Simulation summary

LaPtAlGe2 [I4mm]
functional: r2SCAN meta-GGA
field gradient Vzz (La): 4.03 ×10²¹ V/m²
field gradient's asymmetry (La): 0.00
quadrupole coupling size (La): 20.1 MHz
highest NQR line (La): 4.30 MHz
field gradient Vzz (Al): -2.52 ×10²¹ V/m²
field gradient's asymmetry (Al): 0.00

Ga1 Pt1 Y1 [Pnma]
functional: r2SCAN meta-GGA
magnetic moment: 0.00 μB per atom

LaAsO4 [I41/a], interstitial H
functional: r2SCAN with HSE06 band edges
emission width at 300 K (hole capture at charge -1): 0.76 eV

Al1 Ca1 Ga1 Zn2 [Imm2]
functional: r2SCAN meta-GGA
unscreened plasma energy of free electrons: 6.03 eV
least unscreened plasma energy over polarisations: 5.97 eV
lowest plasmon: 13.08 eV
sunlight absorbed by an opaque piece: 40 %
daylight through a 10 nm film: 19 %
width of hyperbolic range: 0.00 eV

CuIrS2, (11-20) film, about 14 Å thick (on the ordered crystal's own axes), with Rh for the outermost Ir
functional: DFT (PBEsol)
ionization energy: 5.27 eV

As1 Ca1 Se3 [P1]
functional: r2SCAN+rVV10
elastic constant (C44): 17.4 GPa
elastic constant (C55): 12.3 GPa
elastic constant (C66): 13.2 GPa
elastic constant (C14): -1.3 GPa
elastic constant (C15): -6.4 GPa
elastic constant (C16): 1.5 GPa

N2 S3 Sm4 [C2/m], mobile electrons
functional: r2SCAN + SOC
Seebeck coefficient at 900 K (doping 1e+18 per cm³): -677 μV/K
Seebeck coefficient at 900 K (doping 1e+19 per cm³): -479 μV/K
Seebeck coefficient at 900 K (doping 1e+20 per cm³): -280 μV/K
Seebeck coefficient at 900 K (doping 1e+21 per cm³): -85 μV/K

BaPdTeO6 [P312], Sb on Te's site, in equilibrium with the phases into which the crystal would decompose
functional: r2SCAN with HSE06 band edges
formation energy with Fermi level in mid gap: 1.43 eV

zinc-blende ZnS [F-43m]
functional: r2SCAN meta-GGA
bulk modulus: 79 GPa
experiment: bulk modulus 76.6 GPa (β)

NaLiNpBr6 [P-31c]
functional: r2SCAN+rVV10
energy above hull: 0.0 meV/atom
cohesive energy: 3.54 eV/atom
density: 4.61 g/cm³
formation energy with spin-orbit coupling: -1.698 eV/atom

cadmium(II) bromide [R-3m]
functional: r2SCAN+rVV10
bulk over shear modulus: 2.06
longitudinal sound speed: 2.60 km/s
transverse sound speed: 1.41 km/s
mean sound speed: 1.57 km/s
Debye temperature: 153 K
minimum lattice thermal conductivity: 0.32 W/(m K)

AgCrF6 [P-1]
functional: r2SCAN+U+rVV10
elastic constant (C44): 21.6 GPa
elastic constant (C55): 38.2 GPa
elastic constant (C66): 21.2 GPa
elastic constant (C14): -13.8 GPa
elastic constant (C15): 14.5 GPa
elastic constant (C16): 0.2 GPa

ruthenium monosilicide [Pnma], on the lattice of NiSi
functional: optB88-vdW
density of states within about 0.2 eV of the Fermi level: 0.691 states/eV per atom

Ba1 Cs2 S4 Sn2 [C2/m], (010) face, 8.3 Å film
functional: HISS
surface ionization energy: 3.96 eV

As2 C2 Ta3 V1 [P3m1]
functional: r2SCAN meta-GGA
elastic constant (C11): 363 GPa
elastic constant (C12): 124 GPa
elastic constant (C13): 165 GPa
elastic constant (C33): 391 GPa
elastic constant (C44): 178 GPa
elastic constant (C14): 7.1 GPa

Mg1 Rh6 Sb4 [P-6m2]
functional: r2SCAN meta-GGA
states at the Fermi level: 0.48 per eV per atom

K2HSCl [P21/m], on the lattice of K2HSBr
functional: DFT (PBEsol)
lowest optical phonon at the zone centre (negative if imaginary): 53.75 cm⁻¹
mean electronic relative permittivity: 2.564
long-wavelength refractive index (mean over directions): 1.601

La1 Ru3 Si2 [P6/mmm]
functional: r2SCAN meta-GGA
wavelength (dip in reflectance): 520 nm
reflectance (dip in reflectance): 45 %

Na1 Se2 Sm1 [R-3m], missing Se atom
functional: DD-RSH-CAM
remark: further charges may be stable; 4f levels left out
transition level above valence band (+2/+1): 2.14 eV
transition level below conduction band (+2/+1): 0.87 eV
transition level above valence band (+1/0): 2.81 eV
transition level below conduction band (+1/0): 0.20 eV

Sc4AsS3 [R-3m]
functional: r2SCAN+rVV10
density: 4.00 g/cm³
energy above competing phases: 14 meV/atom
cohesive energy: 5.67 eV/atom
states at Fermi level: 0.45 per eV per atom

SrAl4O7 (100) (C2/c) deposited on Cu2CdGeSe4 (001) (I-42m)
functional: r2SCAN+rVV10 with HSE06 band edges
valence offset (film less substrate): -1.63 eV
conduction offset (film less substrate): 3.14 eV

Al1 B2 Bi1 O6 [C2], (001) face, top layer half a plane of Bi, then O
functional: r2SCAN meta-GGA
calculated gap at face: 3.57 eV

Ca1 Cr1 F5 [C2/c]
functional: PBEsol+DMFT at 600 K
magnetic ions' share of the states at the poorer edge of the gap by DMFT, taken as 0 if there is no gap or a wide band sets it: 87 %

Ag1 O2 Y1 [R-3m]
functional: r2SCAN shifted to the HSE06 gap
onset of direct absorption at 1 per μm: 4.36 eV
calculated onset above band gap: 0.54 eV
onset of direct absorption at 10 per μm: 4.43 eV
direct absorption at 589 nm: 0.00 per μm
efficiency of an ideal solar cell 0.5 μm thick by direct absorption: 0.0 %